First-principles data

r²SCAN+rVV10 run on Tl2CrU2S6 (space group C2/m) finished: plasma frequency = 0.41 eV, r.m.s. Fermi speed = 0.98 ×10⁵ m/s, λ × ρ0 = 314 ×10⁻¹⁶ Ω m², smallest principal plasma frequency = 0.29 eV, largest intraband plasma frequency = 0.49 eV, ρλ product along the best axis = 231 ×10⁻¹⁶ Ω m²
r2SCAN run on tetragonal La2Cu4AgGa3 (space group P-4m2) finished: plasma frequency = 4.02 eV, r.m.s. Fermi speed = 4.62 ×10⁵ m/s, λ × ρ0 = 15.3 ×10⁻¹⁶ Ω m², smallest principal plasma frequency = 3.21 eV, largest intraband plasma frequency = 4.37 eV, ρλ product along the best axis = 12.8 ×10⁻¹⁶ Ω m²
r2SCAN run on tetragonal Mg4Pd5Au (space group P4/mmm) finished: plasma frequency = 5.58 eV, r.m.s. Fermi speed = 8.06 ×10⁵ m/s, λ × ρ0 = 13.5 ×10⁻¹⁶ Ω m², smallest principal plasma frequency = 4.35 eV, largest intraband plasma frequency = 6.11 eV, ρλ product along the best axis = 11.0 ×10⁻¹⁶ Ω m²
r2SCAN run on La2MgGa3 (space group Fmmm) finished: plasma frequency = 2.56 eV, r.m.s. Fermi speed = 3.17 ×10⁵ m/s, λ × ρ0 = 26.6 ×10⁻¹⁶ Ω m², smallest principal plasma frequency = 2.40 eV, largest intraband plasma frequency = 2.82 eV, ρλ product along the best axis = 23.6 ×10⁻¹⁶ Ω m²
r²SCAN+U run on hexagonal Na5V3F12 (space group P-62m) finished: plasma frequency = 0.63 eV, r.m.s. Fermi speed = 0.80 ×10⁵ m/s, λ × ρ0 = 101 ×10⁻¹⁶ Ω m², smallest principal plasma frequency = 0.01 eV, largest intraband plasma frequency = 1.10 eV, ρλ product along the best axis = 33.6 ×10⁻¹⁶ Ω m²
r2SCAN run on tetragonal Sr2Pt4Sn3Si (space group P-4m2) finished: plasma frequency = 4.74 eV, r.m.s. Fermi speed = 6.82 ×10⁵ m/s, λ × ρ0 = 15.4 ×10⁻¹⁶ Ω m², smallest principal plasma frequency = 2.85 eV, largest intraband plasma frequency = 5.44 eV, ρλ product along the best axis = 11.4 ×10⁻¹⁶ Ω m²
r²SCAN+rVV10 run on Y2ScSb2 (space group P4/mbm) finished: plasma frequency = 1.77 eV, r.m.s. Fermi speed = 2.38 ×10⁵ m/s, λ × ρ0 = 41.1 ×10⁻¹⁶ Ω m², smallest principal plasma frequency = 1.75 eV, largest intraband plasma frequency = 1.81 eV, ρλ product along the best axis = 34.3 ×10⁻¹⁶ Ω m²
r2SCAN run on tetragonal Hf2Ti4In2N (space group I4/mmm) finished: plasma frequency = 1.77 eV, r.m.s. Fermi speed = 1.61 ×10⁵ m/s, λ × ρ0 = 27.6 ×10⁻¹⁶ Ω m², smallest principal plasma frequency = 1.69 eV, largest intraband plasma frequency = 1.92 eV, ρλ product along the best axis = 22.5 ×10⁻¹⁶ Ω m²
r²SCAN+U run on trigonal PuAm2O6 (space group P-3m1) finished: plasma frequency = 2.06 eV, r.m.s. Fermi speed = 1.92 ×10⁵ m/s, λ × ρ0 = 22.7 ×10⁻¹⁶ Ω m², smallest principal plasma frequency = 1.25 eV, largest intraband plasma frequency = 2.37 eV, ρλ product along the best axis = 17.4 ×10⁻¹⁶ Ω m²
r2SCAN run on La2Zn7Ge (space group P-4m2) finished: plasma frequency = 4.44 eV, r.m.s. Fermi speed = 6.09 ×10⁵ m/s, λ × ρ0 = 15.8 ×10⁻¹⁶ Ω m², smallest principal plasma frequency = 3.39 eV, largest intraband plasma frequency = 4.88 eV, ρλ product along the best axis = 13.0 ×10⁻¹⁶ Ω m²
r2SCAN run on Sc3Co2 (space group C2/m) finished: plasma frequency = 1.66 eV, r.m.s. Fermi speed = 1.87 ×10⁵ m/s, λ × ρ0 = 35.0 ×10⁻¹⁶ Ω m², smallest principal plasma frequency = 1.34 eV, largest intraband plasma frequency = 1.95 eV, ρλ product along the best axis = 25.7 ×10⁻¹⁶ Ω m²
r2SCAN run on orthorhombic ZnCrN2 (space group Pna21) finished: plasma frequency = 0.75 eV, r.m.s. Fermi speed = 1.74 ×10⁵ m/s, λ × ρ0 = 186 ×10⁻¹⁶ Ω m², smallest principal plasma frequency = 0.51 eV, largest intraband plasma frequency = 0.93 eV, ρλ product along the best axis = 142 ×10⁻¹⁶ Ω m²
r2SCAN run on rhombohedral Ca2IrZn3 (space group R-3m) finished: plasma frequency = 4.36 eV, r.m.s. Fermi speed = 4.75 ×10⁵ m/s, λ × ρ0 = 13.0 ×10⁻¹⁶ Ω m², smallest principal plasma frequency = 4.18 eV, largest intraband plasma frequency = 4.44 eV, ρλ product along the best axis = 12.5 ×10⁻¹⁶ Ω m²
r2SCAN run on YRuZn (space group Imma) finished: plasma frequency = 4.29 eV, r.m.s. Fermi speed = 4.59 ×10⁵ m/s, λ × ρ0 = 12.9 ×10⁻¹⁶ Ω m², smallest principal plasma frequency = 4.12 eV, largest intraband plasma frequency = 4.48 eV, ρλ product along the best axis = 11.5 ×10⁻¹⁶ Ω m²
r2SCAN run on BaIn2Sn3 (space group P6/mmm) finished: plasma frequency = 6.91 eV, r.m.s. Fermi speed = 10.9 ×10⁵ m/s, λ × ρ0 = 12.0 ×10⁻¹⁶ Ω m², smallest principal plasma frequency = 5.77 eV, largest intraband plasma frequency = 8.74 eV, ρλ product along the best axis = 8.14 ×10⁻¹⁶ Ω m²
r2SCAN run on orthorhombic GdTc4Ge2 (space group Cmmm) finished: plasma frequency = 3.16 eV, r.m.s. Fermi speed = 3.12 ×10⁵ m/s, λ × ρ0 = 17.3 ×10⁻¹⁶ Ω m², smallest principal plasma frequency = 1.67 eV, largest intraband plasma frequency = 3.93 eV, ρλ product along the best axis = 11.4 ×10⁻¹⁶ Ω m²
r2SCAN run on tetragonal LiCu2P2 (space group I4/mmm) finished: plasma frequency = 4.88 eV, r.m.s. Fermi speed = 8.35 ×10⁵ m/s, λ × ρ0 = 17.3 ×10⁻¹⁶ Ω m², smallest principal plasma frequency = 4.83 eV, largest intraband plasma frequency = 4.98 eV, ρλ product along the best axis = 16.8 ×10⁻¹⁶ Ω m²
r2SCAN run on ThMn12-type YFe12 finished: plasma frequency = 3.66 eV, r.m.s. Fermi speed = 3.32 ×10⁵ m/s, λ × ρ0 = 16.8 ×10⁻¹⁶ Ω m², smallest principal plasma frequency = 3.54 eV, largest intraband plasma frequency = 3.88 eV, ρλ product along the best axis = 14.8 ×10⁻¹⁶ Ω m²
r2SCAN run on orthorhombic Pd6Au2Si (space group Amm2) finished: plasma frequency = 5.00 eV, r.m.s. Fermi speed = 6.39 ×10⁵ m/s, λ × ρ0 = 12.9 ×10⁻¹⁶ Ω m², smallest principal plasma frequency = 4.03 eV, largest intraband plasma frequency = 6.34 eV, ρλ product along the best axis = 7.71 ×10⁻¹⁶ Ω m²
r2SCAN run on tetragonal Ba2PtAu3Sn4 (space group P-4m2) finished: plasma frequency = 4.65 eV, r.m.s. Fermi speed = 6.73 ×10⁵ m/s, λ × ρ0 = 16.2 ×10⁻¹⁶ Ω m², smallest principal plasma frequency = 3.08 eV, largest intraband plasma frequency = 5.26 eV, ρλ product along the best axis = 12.6 ×10⁻¹⁶ Ω m²
r2SCAN run on tetragonal Pd2Zn2In (space group P4/mbm) finished: plasma frequency = 6.13 eV, r.m.s. Fermi speed = 8.48 ×10⁵ m/s, λ × ρ0 = 12.5 ×10⁻¹⁶ Ω m², smallest principal plasma frequency = 5.46 eV, largest intraband plasma frequency = 6.44 eV, ρλ product along the best axis = 12.4 ×10⁻¹⁶ Ω m²
r2SCAN run on rhombohedral CaTiAs2 (space group R-3m) finished: plasma frequency = 2.59 eV, r.m.s. Fermi speed = 5.24 ×10⁵ m/s, λ × ρ0 = 39.5 ×10⁻¹⁶ Ω m², smallest principal plasma frequency = 2.16 eV, largest intraband plasma frequency = 2.78 eV, ρλ product along the best axis = 34.8 ×10⁻¹⁶ Ω m²
r²SCAN+rVV10 run on monoclinic La4Bi2N (space group P21/m) finished: plasma frequency = 1.45 eV, r.m.s. Fermi speed = 2.12 ×10⁵ m/s, λ × ρ0 = 53.6 ×10⁻¹⁶ Ω m², smallest principal plasma frequency = 0.89 eV, largest intraband plasma frequency = 2.11 eV, ρλ product along the best axis = 26.9 ×10⁻¹⁶ Ω m²
r²SCAN+rVV10 run on monoclinic Cu2MnTe3 (space group P21/m) finished: plasma frequency = 2.86 eV, r.m.s. Fermi speed = 4.45 ×10⁵ m/s, λ × ρ0 = 28.6 ×10⁻¹⁶ Ω m², smallest principal plasma frequency = 1.52 eV, largest intraband plasma frequency = 4.10 eV, ρλ product along the best axis = 14.9 ×10⁻¹⁶ Ω m²
r2SCAN run on cubic Ba2PtAu (space group Fm-3m) finished: plasma frequency = 4.70 eV, r.m.s. Fermi speed = 7.35 ×10⁵ m/s, λ × ρ0 = 17.1 ×10⁻¹⁶ Ω m²
r2SCAN run on CoRh2Pt8 (space group C2/m) finished: plasma frequency = 4.77 eV, r.m.s. Fermi speed = 3.34 ×10⁵ m/s, λ × ρ0 = 8.41 ×10⁻¹⁶ Ω m², smallest principal plasma frequency = 4.27 eV, largest intraband plasma frequency = 5.29 eV, ρλ product along the best axis = 6.97 ×10⁻¹⁶ Ω m²
r2SCAN run on orthorhombic Pd2RhGe (space group Fmmm) finished: plasma frequency = 3.44 eV, r.m.s. Fermi speed = 3.38 ×10⁵ m/s, λ × ρ0 = 15.2 ×10⁻¹⁶ Ω m², smallest principal plasma frequency = 3.21 eV, largest intraband plasma frequency = 3.58 eV, ρλ product along the best axis = 13.7 ×10⁻¹⁶ Ω m²
r2SCAN run on orthorhombic La3GaSi3 (space group Imm2) finished: plasma frequency = 2.82 eV, r.m.s. Fermi speed = 4.10 ×10⁵ m/s, λ × ρ0 = 26.8 ×10⁻¹⁶ Ω m², smallest principal plasma frequency = 2.10 eV, largest intraband plasma frequency = 3.67 eV, ρλ product along the best axis = 17.3 ×10⁻¹⁶ Ω m²
r2SCAN run on tetragonal Mg3NiAu4 (space group P4/mmm) finished: plasma frequency = 6.50 eV, r.m.s. Fermi speed = 8.22 ×10⁵ m/s, λ × ρ0 = 10.4 ×10⁻¹⁶ Ω m², smallest principal plasma frequency = 6.44 eV, largest intraband plasma frequency = 6.63 eV, ρλ product along the best axis = 10.1 ×10⁻¹⁶ Ω m²
r2SCAN run on tetragonal MgMn5S8 (space group I-4m2) finished: plasma frequency = 1.59 eV, r.m.s. Fermi speed = 2.43 ×10⁵ m/s, λ × ρ0 = 51.2 ×10⁻¹⁶ Ω m², smallest principal plasma frequency = 1.46 eV, largest intraband plasma frequency = 1.65 eV, ρλ product along the best axis = 47.5 ×10⁻¹⁶ Ω m²
r2SCAN run on monoclinic La4Ir2Zn (space group Cm) finished: plasma frequency = 1.90 eV, r.m.s. Fermi speed = 2.30 ×10⁵ m/s, λ × ρ0 = 34.9 ×10⁻¹⁶ Ω m², smallest principal plasma frequency = 1.53 eV, largest intraband plasma frequency = 2.17 eV, ρλ product along the best axis = 26.0 ×10⁻¹⁶ Ω m²
r2SCAN run on orthorhombic La3CuAu2 (space group Cmmm) finished: plasma frequency = 4.88 eV, r.m.s. Fermi speed = 5.81 ×10⁵ m/s, λ × ρ0 = 12.5 ×10⁻¹⁶ Ω m², smallest principal plasma frequency = 4.63 eV, largest intraband plasma frequency = 5.01 eV, ρλ product along the best axis = 11.8 ×10⁻¹⁶ Ω m²